DFT results

Na$_2$CuF$_4$ (space group P2$_1$/c) | GGA-PBE | unit cell volume 180.9 Å³ | number of formula units Z 2 | volume per atom 12.92 Å³
Cd3Hg2Se3TeS (space group Cm) | Stillinger-Weber (force field) | unit cell volume 567.1 Å³ | number of atoms in the cell 20
HfC (space group P6$_3$/mmc) | revTPSS | unit cell volume (4 atoms) 58.48 Å³
Zn$_2$Ag$_2$Al (space group I4/mmm) | HSE | unit cell volume (Z = 2) 164.1 Å³ | volume per atom 16.41 Å³
SrCu3Al2 (space group Cmmm) | r²SCAN | unit cell volume (Z = 2) 205.4 Å³
ZrSiO$_4$ (space group F222) | SevenNet-0+D3(BJ) (machine-learned potential) | unit cell volume (Z = 8) 916.5 Å³
Sr2NiRuGa6 (space group C2/m) | r²SCAN | unit cell volume 407.8 Å³ | number of atoms in the cell 20
BaAu$_2$SnSe$_4$ (space group I222) | GGA-PBEsol | unit cell volume 449.8 Å³ | number of atoms in the cell 16
PtB (space group P-3m1) | GGA-PBE | unit cell volume (Z = 2) 47.08 Å³
Sr3InMnO6 (space group C2/c) | PBE+U | unit cell volume 635.8 Å³ | number of atoms in the cell 44
Fe$_2$Co$_3$Pd$_3$ (space group P$\bar{1}$) | r²SCAN (remark: doubtful: it relaxed to a cell whose proportions differ from the given one's by over 8%) | unit cell volume (Z = 1) 103.7 Å³ | volume per atom 12.96 Å³
ScAsS (space group P3m1) | r²SCAN | unit cell volume 317.9 Å³ | number of formula units Z 5 | volume per atom 21.19 Å³